Calculations on Zn_i in Mg3ZnO4 in P4/mmm, #123 with r²SCAN with HSE06 band edges (remark: further charges may be stable) yield a number of unpaired electrons in the +2 charge state of 0.00, a number of unpaired electrons in the +1 charge state of 1 and a number of unpaired electrons in the 0 charge state of 0.00. With PBEsol+SOC, we obtain for CoAg in P4/nmm, #129 (fixed CoPt cell) a density of electronic states g(E) within roughly 0.2 eV on either side of the Fermi level of 0.724 states/eV per atom, a maximum site-projected spin moment of 1.572 μB and a magnitude of the largest atomic orbital magnetic moment of 0.060 μB. With r²SCAN+rVV10, we obtain for Rb2TeSe4 in C2/m, #12 an average Rb Bader charge of 0.80 e, an average Te Bader charge of 0.33 e and an average Se Bader charge of -0.48 e. With a hydrogen-like model (on r²SCAN's band mass), we obtain for interstitial Cu in In3Ga5O12 in Ia-3d (remark: a hydrogen-like estimate) an EC − ED of 0.01 eV.